Laboratory data

In the laboratory, K2PtCl6 (Fm-3m, Z = 4) shows a cell volume V of 925.4 Å³.
According to lab measurements, CuS (covellite, P63/mmc, 12 atoms per cell) has a cell volume V of 204.6 Å³.